Computed values

DFT (r2SCAN) run on Al3Ti (Cmmm) finished: cell volume (Z = 2) = 127.6 Å³
vdW-DF2 run on Li2HgSiSe4 (I-42m) finished: cell volume (Z = 2) = 418.8 Å³
MACE-MPA-0 (machine-learned potential) run on CdMn2Ti (P4/mmm) finished: cell volume (Z = 1) = 62.30 Å³, volume per atom = 15.58 Å³
HSEsol+SOC run on IrRu3 (Imm2) finished: unit cell volume (8 atoms) = 105.2 Å³
DFT (PBEsol) run on AlB2-type B2Nb (P6/mmm) finished: conventional cell volume = 27.28 Å³, number of atoms in the cell = 3
DFT (PBEsol) run on Li2ZnGeS4 (I-42m) finished: cell volume (16 atoms) = 310.2 Å³
GFN1-xTB (tight binding) run on Al3AsP2 (I-4m2) finished: conventional cell volume (Z = 2) = 257.6 Å³, volume per atom = 21.46 Å³
MS0 run on TaTi5 (P6/mmm) finished: volume of the conventional unit cell = 102.6 Å³, number of formula units Z = 1
PET-OMat-S (machine-learned potential) run on Be3Zn3S4Te2 (P3m1) finished: volume of the conventional unit cell (Z = 1) = 240.7 Å³, volume per atom = 20.06 Å³
vdW-DF2 run on ordered PbS0.25Se0.75 (Pmm2) finished: cell volume (8 atoms) = 263.5 Å³
DFT (r2SCAN) run on Sc5NiTl3 (P63/mcm) finished: unit cell volume = 396.0 Å³, number of formula units Z = 2
DFT (r2SCAN) run on NiRh5 (Pmmm) finished: volume of the unit cell (6 atoms) = 79.86 Å³